First-principles data

We ran r2SCAN meta-GGA on Mg14ZnAl (Amm2) and found that its K0 is 42 GPa.
When NaCaLaF₆ (P3) (-1% biaxial strain in the (0001) plane) is calculated with r2SCAN meta-GGA, the volume is 13 A^3/atom.
We ran r2SCAN meta-GGA on LiTlTiF6 (P312) and found that its formation energy relative to the convex hull is 16 meV atom⁻¹, its cohesive energy per atom is 4.75 eV atom⁻¹, its D_calc is 4.37 g cm⁻³ and its formation enthalpy with spin-orbit coupling is -3.215 eV atom⁻¹.
We ran r2SCAN meta-GGA on the (010) face of Pb₅ZrTi₄O₁₅ (PZT 20/80) (Cmm2) (top layer half a layer of O, then PbTiO, 2 O, PbTiO, 2 O and PbZrO, from the bulk band edges) and found that its surface electron affinity (EA) is 3.8 eV.
We ran r²SCAN+rVV10 on K6AgBr5 (C2/m) and found that its energy separation ΔE to the next valence band is 2.18 eV.
We ran r²SCAN+U on ZnMnTi₂O₆ (R3) (at 600 K) and found that its median free path ℓ of the phonons that carry heat is 15 nm, its median phonon group velocity (heat-carrying modes) is 3.8 km s⁻¹ and its median relaxation time of heat-carrying phonons is 3.2 ps.
We ran r²SCAN+U on MgZnMnO₄ (Imma) and found that its rms displacement of Mn along the a axis at 298 K is 0.052 Å, its root-mean-square displacement of manganese atoms along b at 298 K is 0.058 Å, its Mn c-axis RMS displacement at 298 K is 0.054 Å, its rms displacement of O along the a axis at 298 K is 0.065 Å, its root-mean-square displacement of oxygen atoms along b at 298 K is 0.069 Å and its O c-axis RMS displacement at 298 K is 0.066 Å.
We ran r²SCAN+U on NbVF₆(011) surface (P-1) (top layer F, then 2 F, from the bulk band edges) and found that its surface electron affinity (EA) is 4.3 eV.
When Bi₂AsTe (R-3m) is calculated with r²SCAN+rVV10, the calculated energy gap is 0.0 eV.
We ran r²SCAN+U on a statistically disordered mixed crystal of BaMo₀.₇Sn₀.₃(PO₄)₂ (P-1) and found that its energy of mixing is 0.4 meV atom⁻¹, its mixing enthalpy interaction parameter is 0.021 eV per shared site, its D_calc is 4.19 g cm⁻³ and its relative volume deviation from Vegard's law is 0.0 %.
When Cuᵢ in glassy Al₂₅Hf₁₂.₅O₆₂.₅ is calculated with HSE06 hybrid DFT (remark: this method failed its lab check; a learned potential made the glass), the std. dev. of the +2/+1 charge transition level (above VBM, over sites) is 0.43 eV and the std. dev. of the +1/-1 charge transition level (above VBM, over sites) is 0.20 eV.
We ran r²SCAN+rVV10 on C₁₀H₁₀F₂N₆O₆ (P2₁/c) and found that its m*_DOS (electrons) is 10 mₑ, its effective density of states in the conduction band at 300 K is 7.9e+20 cm⁻³, its energy separation between the two lowest conduction bands is 0.00 eV, its mh* is 32 mₑ, its DOS effective mass m*_DOS (holes) is 24 mₑ and its effective density of states at the valence band edge at 300 K is 3e+21 cm⁻³.
When Na₃CeY₂S₆ (C2/m) is calculated with r2SCAN meta-GGA, the effective electron mass in the b direction is 0.82 mₑ, the conduction-band effective mass along the bc-plane normal is 0.83 mₑ and the electron effective mass me* along the c direction is 0.85 mₑ.
When Sr(SH)Br (P6₃mc) is calculated with HSE06 hybrid DFT, the calculated energy gap is 4.9 eV.
When CsH₂N (Cm) (+2% biaxial strain in the (100) plane, other dimensions held) is calculated with vdW-DF2 (remark: without LO-TO splitting), the highest-frequency Γ mode without LO–TO splitting is 3287 cm-1.
When Sc₆Zr₂S₉ (P-31m) is calculated with r²SCAN+rVV10, the K0 is 102 GPa.